First-principles data

WRuIr2 (space group I4/mmm, no. 139) by MACE-MPA-0 (machine-learned potential) → cell volume V (Z = 2) 117.8 Å³
LuTl3 (space group Pm-3m) by PET-OMAD-S (machine-learned potential) → cell volume V (4 atoms) 101.2 Å³
B2P6S12 (space group P-1, no. 2) by r2SCAN+D4 → cell volume V (Z = 1) 454.8 Å³
Mg2Mn5Se2Te5 (space group R3m, no. 160) by DFT (PBEsol) (remark: not the ground state) → cell volume V (hexagonal axes) 1230 Å³, number of atoms in the cell 42